At the r2SCAN meta-GGA level, MnNi2Rh3 [Cmmm] shows a net magnetic moment of 0.00 μB/formula unit.
At the r2SCAN+rVV10 level, ZrSbSe [Immm, No. 71] shows a total spin moment of 0.00 μB per formula unit.
According to r2SCAN+U, Ba₄MnSb₃O₁₂ [Im3̄m, No. 229] has a net magnetic moment of 0.00 μB/formula unit.
At the WC level, gamma′-tetranickel nitride shows a magnetic moment of 1.51 μB per formula unit.
According to r2SCAN+rVV10, CuAl5 [P4/mmm] has a total magnetic moment per formula unit of 0.00 μB.
At the r2SCAN+U level, V(BF₄)F [C2/c, No. 15] shows a total magnetic moment per formula unit of 0.00 μB.
At the r2SCAN meta-GGA level, Li₃₁Cu(CN₂)₁₆ [I4̄2m, No. 121] shows a magnetic moment of 0.00 μB/formula unit.
At the r2SCAN meta-GGA level, Cu₂MgGeSe₄ [Pmn2₁, No. 31] shows a total magnetic moment of 0.00 μB per formula unit.
At the r2SCAN meta-GGA level, Cu₂CdSiSeS₃ [Cm, No. 8] shows a total spin moment per formula unit of 0.00 μB.
At the r2SCAN meta-GGA level, Ti₂VGe₂ [P4/mbm, No. 127] shows a total magnetic moment per formula unit of 0.00 μB.
At the r2SCAN+rVV10 level, Hf₆ON [R3̄, No. 148] shows a total spin moment of 0.00 μB/formula unit.
According to r2SCAN meta-GGA, UPTe [I4/mmm, No. 139] has a total spin moment per formula unit of 0.00 μB.
According to r2SCAN meta-GGA, ScPt₅Ga₂ [P4/mmm, No. 123] has a total spin moment of 0.00 μB per formula unit.
According to PBE+U, GdPt₃In₅Ga [Pmmn, No. 59] (remark: another spin order may be lower) has a net moment per formula unit of 7.22 μB.
According to SOGGA, Rh₂Ni₃ [I4/mmm, No. 139] has a total spin moment per formula unit of 1.07 μB.
According to r2SCAN+rVV10, Nb₄VSe₈ [P6₃/mmc, No. 194] (remark: the magnetic order is undecided) has a magnetic moment per formula unit of 0.00 μB.